DFT results

Compound	Symmetry	Theory	Result
Pd2Ti	I4/mmm	r2SCAN	unscreened free-carrier plasma energy ħω_p 4.44 eV; lowest principal unscreened plasma frequency 3.26 eV; lowest plasmon energy 9.94 eV; absorptance averaged over the solar spectrum in the opaque limit 47 %; luminous transmittance of a 10 nm thick film 19 %; bandwidth of hyperbolic dispersion 0.00 eV
Pd7Cu4Sn	P-3m1	r2SCAN	unscreened free-carrier plasma energy ħω_p 5.22 eV; lowest principal unscreened plasma frequency 5.02 eV; plasmonic figure of merit −ε′/ε″ at 633 nm 0.62; absorptance averaged over the solar spectrum in the opaque limit 33 %; luminous transmittance of a 10 nm thick film 30 %; bandwidth of hyperbolic dispersion 0.00 eV